DFT results

r²SCAN, against HSE06's band edges gives a Hᵢ center in Li₂Cd₂₉Sn₂Te₃₂ (P4̄m2) a defect acceptor level above the valence band edge of 0.64 eV, an energy separation between the deepest defect level and the nearest band edge of 0.41 eV and a formation energy of H_i⁺ at the VBM of 1.03 eV.